First-principles data

* ZrSe in Pnma: DFT (r2SCAN) (remark: without LO-TO splitting) highest zone-center phonon 229 cm⁻¹